compound; symmetry; system; theory; remark; result
In4AsP3; Amm2; In vacancy, site 2a at 0 0 0, in the growth that favours it most; r2SCAN+rVV10 with HSE06 band edges; further charges may be stable; "formation energy with Fermi level at valence band top (charge +1) 1.79 eV; formation energy with Fermi level at valence band top (charge 0) 2.76 eV; formation energy with Fermi level at valence band top (charge -1) 3.76 eV; formation energy with Fermi level at valence band top (charge -2) 4.52 eV; formation energy with Fermi level at valence band top (charge -3) 5.27 eV"
Lu5Pd2In4; #55; -; r²SCAN; -; resistivity times mean free path along worst axis 44.9 ×10⁻¹⁶ Ω m²
V4CNS2; #164; -; r²SCAN; -; highest NQR line (S) 2.41 MHz
amorphous (ZnO)0.622(SnO2)0.267(Ga2O3)0.111; -; -; r2SCAN+rVV10; a learned potential made the glass; "Cahill-Pohl minimum thermal conductivity at 300 K 0.97 W/(m K); Cahill-Pohl minimum thermal conductivity at high temperature 1.1 W/(m K); longitudinal speed of sound 5.22 km/s; transverse speed of sound 2.64 km/s"
nitrogen substitutional impurity on the carbon site at the interface between SiO2 and 4H-SiC(0001); -; sheet concentration of 0.58×10¹⁴ atoms/cm²; r²SCAN; "a nearly equal site gives another shift; includes band bending; an idealized interface; this method failed its lab check"; potential step from the dopant (rise of SiO2's bands against SiC's) -0.68 eV
NaAg2SbCl6; R3; -; r2SCAN+rVV10; -; "field gradient Vzz (Na) 0.13 ×10²¹ V/m²; field gradient's asymmetry (Na) 0.00; quadrupole coupling size (Na) 0.327 MHz; highest NQR line (Na) 0.163 MHz; field gradient Vzz (Sb) -0.73 ×10²¹ V/m²; field gradient's asymmetry (Sb) 0.00"
HgGaPaBr6; P-31c; -; r2SCAN+rVV10; -; "energy above hull 114 meV/atom; cohesive energy 3.27 eV/atom; density 4.78 g/cm³; formation energy with spin-orbit coupling -1.102 eV/atom"
AgIn2SbTe2; I-4m2; electrons; r2SCAN + spin-orbit coupling; The undoped crystal's own electrons and holes change the coefficient by 10 μV/K or more up to 10¹⁸ per cm³ at 300 K, up to 10¹⁸ at 600 K and up to 10¹⁹ at 900 K, and the second set's often at heavier doping and lower temperature too. Those values hang on the gap, and on giving electrons and holes the same relaxation time. r2SCAN usually makes a gap too narrow. HSE06 gives these bands a gap of 0.28 eV; "Seebeck coefficient at 900 K (doping 1e+18 per cm³) -78 μV/K; Seebeck coefficient at 900 K (doping 1e+19 per cm³) -123 μV/K; Seebeck coefficient at 900 K (doping 1e+20 per cm³) -144 μV/K"
Ag3GeS4; Pmn21; +2% uniaxial strain along [001]; PBEsol; -; "density of states within about 0.4 eV of the Fermi level 0.549 states/eV per atom; energy relative to the unstrained cell 1.821 meV/atom; uniaxial stress, positive in tension 1.410 GPa"
W2N; P63/mmc; at 300 K; r²SCAN; "metallic, and in good metals electrons carry most of the heat; the lattice part leaves out scattering by electrons, so may be too high"; "electronic thermal conductivity by Wiedemann Franz at 300 K 33 W/(m K); lattice thermal conductivity 120 W/(m K); isotopically pure lattice thermal conductivity 170 W/(m K); lattice thermal conductivity in 100 nm grains 48 W/(m K); lattice thermal diffusivity 43 mm²/s; isochoric heat capacity 2.84 MJ/(m³ K); heat capacity weighted anharmonic linewidth percent of frequency 0.16"
BaSr2RuO6; P21/c; -; r²SCAN; -; "elastic constant (C44) 36.1 GPa; elastic constant (C55) 40.9 GPa; elastic constant (C66) 29.9 GPa; elastic constant (C15) -1.5 GPa; elastic constant (C25) -16.5 GPa; elastic constant (C35) 17.0 GPa"
amorphous Si72La28 oxynitride with 69% N; -; -; r2SCAN+rVV10; "a learned potential made the glass; this method failed its lab check; its conductivities tend to be low"; Allen-Feldman thermal conductivity (600 K) 0.995 W/(m K)
ScNi4Ga2Al; #166; -; r²SCAN; -; volume 12.7 Å³/atom
LaY11; #191; -; r²SCAN; -; "log moment slope with log volume 1.11; hydrostatic bulk modulus 36.9 GPa"
LiMg4Os2H13; #194; V_{Li} defect; DD-RSH-CAM; -; "transition level above valence band (+1/-1) 2.76 eV; transition level below conduction band (+1/-1) 3.04 eV"
NiSnF6; R-3; at 600 K; r2SCAN+U; -; "median free path (heat carriers) 9.7 nm; median speed (heat carriers) 2.9 km/s; median lifetime (heat carriers) 3.3 ps"
Na2H2P2O6·6H2O; #15; -; r2SCAN+rVV10; -; elastic constant (C46) 2.7 GPa
LaInTe2; #38; -; HSE06 + spin-orbit coupling; -; "undoped Seebeck coefficient (c, 300 K) 36 μV/K; undoped Seebeck coefficient (c, 600 K) 34 μV/K; undoped Seebeck coefficient (c, 900 K) 30 μV/K"
CaAg2SiF8; #10; -; r²SCAN; -; "mean Bader charge (Ag) 0.80 e; mean Bader charge (Ca) 1.71 e; mean Bader charge (Si) 3.41 e; mean Bader charge (F) -0.84 e"
ScSbSe3; P21/m; -; r2SCAN+rVV10; -; elastic constant (C46) 0.0 GPa
Sn4Ge2S3Te3; #156; -; TPSS; doubtful: it includes the strain energy of another functional's geometry; energy of formation -0.29 eV/atom
K2MgBr2Cl2; #139; -; r2SCAN+rVV10; -; "nearest neighbours (Mg–Cl) 2.46 Å; nearest neighbours (Mg–Br) 2.68 Å; nearest neighbours (K–Br) 3.24 Å"
Rb2WO2F4; #11; -; r²SCAN; -; "lattice thermal conductivity along a at 300 K by the Boltzmann equation in r2SCAN 0.63 W/(m K); lattice thermal conductivity along b at 300 K by the Boltzmann equation in r2SCAN 0.74 W/(m K); lattice thermal conductivity along c at 300 K by the Boltzmann equation in r2SCAN 0.64 W/(m K); free path beyond which half of the heat is carried at 300 K by the Boltzmann equation in r2SCAN 4.5 nm; mean lattice thermal conductivity with one isotope of each element at 300 K by the Boltzmann equation in r2SCAN 0.68 W/(m K)"
HfZrPdAg; #99; -; r²SCAN; -; resistivity times mean free path along worst axis 15.2 ×10⁻¹⁶ Ω m²
Cd3GeS3Te; #38; -4.5% (001) biaxial strain; HSE06; -; "calculated smallest direct gap 2.045 eV; hole mass (harmonic mean over directions) 0.527 m_e; energy relative to the unstrained cell 18.24 meV/atom; mean in-plane stress, positive in tension -2.470 GPa"
cubic YRh2(110) deposited on monoclinic Ba2TiO4(10-1); -; -; r2SCAN+rVV10; -; "shortest distance across 2.16 Å; interface dipole 2.00 eV"
Ta2Ru3Si2; #160; -; r2SCAN shifted to the HSE06 gap; -; "calculated onset above band gap 0.82 eV; onset of direct absorption at 10 per μm 2.15 eV; direct absorption at 589 nm 7.9 per μm; efficiency of an ideal solar cell 0.5 μm thick by direct absorption 11.5 %"
LaIr2B2N; #139; -; r²SCAN; -; energy of formation -1.05 eV/atom
Cs3SF; #221; -; TM; -; mean electron mass 0.29 m_e
Cs2ScPu3O12; #12; -; r2SCAN+U; -; net moment 0.00 μB/atom
DyHoCBr2; #156; -; r2SCAN+rVV10 shifted to the HSE06 gap; -; "refractive index at 589 nm (across c) 2.44; refractive index at 589 nm (along c) 2.62"
Ti2PtN; R-3m; -; r²SCAN; -; "nearest neighbours (Ti–N) 2.07 Å; nearest neighbours (Ti–Pt) 2.77 Å"